Computed values

compound & symmetry & functional & remark & result \\
\hline
hexagonal Zn3HgS4 & P63mc, #186 & r2SCAN meta-GGA & - & unit cell volume (16 atoms) 336.3 Å³ \\
orthorhombic iron(III) oxychloride (FeOCl) & Pmmn, #59 & revPBE+D3 & D3 may have made this false & unit cell volume 97.92 Å³; number of atoms in the cell 6; volume per atom 16.32 Å³ \\
monoclinic NiRhAs4 & P21/c, #14 & r2SCAN meta-GGA & - & unit cell volume (12 atoms) 201.0 Å³; volume per atom 16.75 Å³ \\
MnZnHf2O6 & R3 & DFT (PBE) & - & unit cell volume (hexagonal axes, Z = 3) 363.0 Å³ \\
MgCu2-type LuAl2 & - & MACE-MPA-0 (a learned potential that was trained on PBE), at its own relaxed structure and not DFT's & - & unit cell volume (Z = 8) 464.6 Å³; volume per atom 19.36 Å³ \\
orthorhombic Rb2CuS2 & Immm, #71 & r2SCAN+rVV10 & - & unit cell volume 255.8 Å³; number of atoms in the cell 10; volume per atom 25.58 Å³ \\
rhombohedral HgPb & R-3m, #166 & DFT-LDA & - & unit cell volume (hexagonal axes) 155.1 Å³; number of atoms in the cell 6 \\
monoclinic Ga6AsP2Sb3 & C2/m, #12 & r2SCAN meta-GGA & - & unit cell volume 491.7 Å³; number of formula units Z 2 \\
trigonal SrLuMgGa2S6F & P312, #149 & r2SCAN+rVV10 & - & unit cell volume (12 atoms) 271.0 Å³ \\
beta-PbO2 & P42/mnm & r2SCAN meta-GGA & - & unit cell volume (Z = 2) 84.60 Å³ \\
orthorhombic Ta3VRh2 & Fmm2, #42 & DFT (PBEsol) & - & unit cell volume (Z = 4) 386.3 Å³ \\
LaSbO4 & I41/a & r2SCAN+D3(BJ) & - & unit cell volume 341.5 Å³; number of formula units Z 4 \\